First-principles data

| Formula | Symmetry | Method | Result |
|---|---|---|---|
| NbO4Tb | #15 | r²SCAN | unit cell volume 298.1 Å³; number of atoms in the cell 24; volume per atom 12.42 Å³ |
| AgCdGaSe3 | Cm | PET-MAD-S 1.6 (machine-learned potential) | unit cell volume 314.6 Å³; number of atoms in the cell 12 |
| TiRh6Al5 | Cmmm | r²SCAN | unit cell volume 323.6 Å³; number of atoms in the cell 24 |
| MgNi2H3 | Cmce | PET-OMat-S (machine-learned potential) | unit cell volume (Z = 4) 187.7 Å³; volume per atom 7.821 Å³ |
| MgNb8Ge4C6 | P2/m | r²SCAN | unit cell volume (19 atoms) 278.5 Å³ |
| Ga3AlAs2Sb2 | Pmm2 | MACE-MPA-0+D3(BJ) (machine-learned potential) | unit cell volume 204.9 Å³; number of formula units Z 1 |
| PtSe4Ta | #10 | vdW-DF-cx | unit cell volume (6 atoms) 134.1 Å³ |
| AgHgO4V | #5 | GGA-PBE | unit cell volume 420.8 Å³; number of atoms in the cell 28; volume per atom 15.03 Å³ |
| N4TbTiV | #129 | r²SCAN | unit cell volume (14 atoms) 158.1 Å³ |
| Co5CuTi2 | #139 | GGA-PBEsol | unit cell volume 180.2 Å³; number of formula units Z 2; volume per atom 11.26 Å³ |
| Ag2CaS4Si | #121 | r²SCAN | unit cell volume 367.3 Å³; number of atoms in the cell 16 |
| AgAl2MgSr | #44 | r²SCAN | unit cell volume 233.7 Å³; number of formula units Z 2 |